First-principles data

Formula; Symmetry; Method; Distance to the convex hull [meV/atom]; Atomization energy per atom [eV per atom]; Electronic density of states at the Fermi level N(E_F) [per eV per atom]; Band value of the electronic specific heat coefficient [mJ/(mol K²)]; D_calc [g/cm3]; Formation energy per atom including spin-orbit coupling [eV per atom]
AgAmBaSe₃; Cmcm; r2SCAN+rVV10; 0.0; 4.34; 0.54; 7.68; 7.34; -1.665
Au₂Mg₃Zr; Pmc2₁; r2SCAN meta-GGA; 39; 3.42; 0.51; 7.14; 8.03; -0.495